Computed values

SevenNet-l3i5 (machine-learned potential) gives InCu3O2 (R-3m) a unit cell volume (hexagonal axes) of 278.6 Å³ and a number of atoms in the cell of 18. PBEsol gives Al₉Co₂K (P6/mmm) a unit cell volume (Z = 1) of 209.7 Å³ and a volume per atom of 17.47 Å³.